Simulation summary

* IrGe (P63/mmc): HSE06 cell volume (4 atoms) 64.06 Å³
* CaSn2S3 (I4/mmm): r2SCAN unit cell volume (12 atoms) 290.8 Å³
* orthorhombic InTh (Pnma): r2SCAN unit-cell volume 243.0 Å³, number of formula units Z 4
* tetragonal Ru4V3Zr (P4/mmm): HSE06 (remark: doubtful) unit-cell volume (Z = 1) 115.5 Å³, volume per atom 14.43 Å³
* FeMoPSb (Pm): vdW-DF-C09 (remark: doubtful) volume of the unit cell (Z = 2) 124.1 Å³
* rhombohedral GeSi (R-3m): PBEsol unit-cell volume (hexagonal axes) 255.3 Å³, number of formula units Z 6
* tetragonal CoTa2 (I4/mcm): PET-MAD-S 1.6 (machine-learned potential) unit cell volume 183.6 Å³, number of atoms in the cell 12
* Ba2Mg5Ag4 (Fmmm): r2SCAN volume of the unit cell (Z = 4) 1171 Å³, volume per atom 26.62 Å³
* Hf2Ru3In (P4/mmm): r2SCAN unit cell volume (6 atoms) 100.2 Å³, volume per atom 16.70 Å³
* hexagonal AlGdZn (P6_3mc): r2SCAN volume of the unit cell (Z = 2) 126.4 Å³, volume per atom 21.07 Å³
* Bi4I3Br (Cm): r2SCAN+rVV10 unit cell volume (16 atoms) 631.4 Å³
* Y2RuAl (Fm-3m): r2SCAN volume of the conventional unit cell 344.0 Å³, number of formula units Z 4
* trigonal HfS2Te2Zr (P-3m1): rVV10 cell volume V 161.0 Å³, number of atoms in the cell 6
* NaClF (I4/mmm): PBEsol+D3 volume of the conventional unit cell (Z = 4) 202.5 Å³
* monoclinic NbSi8Ti2Zr (Pm): r2SCAN unit cell volume 180.2 Å³, number of atoms in the cell 12
* NiAs-type CuSn (P63/mmc): r2SCAN unit cell volume (Z = 2) 74.32 Å³
* tetragonal Al2O6TiY (P4/mmm): PBE volume of the conventional unit cell (Z = 1) 98.98 Å³
* tetragonal LaSi2Ta2 (I4/mmm): rMS-RPBEl unit-cell volume (10 atoms) 198.0 Å³, volume per atom 19.80 Å³
* L12-ordered Fe3Pt: PBEsol unit cell volume 47.84 Å³, number of formula units Z 1, volume per atom 11.96 Å³
* triclinic AsO8PZn3 (P1): SevenNet-l3i5 (machine-learned potential) cell volume V 160.0 Å³, number of formula units Z 1
* cubic Laves phase Ir2Yb: PBEsol (remark: doubtful: two programs disagree under PBEsol) conventional cell volume (Z = 8) 418.1 Å³
* rhombohedral Ba2BiO6Sb: rMS-RPBEl volume of the unit cell (hexagonal axes) 485.2 Å³, number of atoms in the cell 30
* LaAgSb2 (P4/nmm): r2SCAN unit cell volume (Z = 2) 215.4 Å³, volume per atom 26.92 Å³
* tetragonal GeMnO4 (I4_1md): r2SCAN+U+rVV10 cell volume V (24 atoms) 221.8 Å³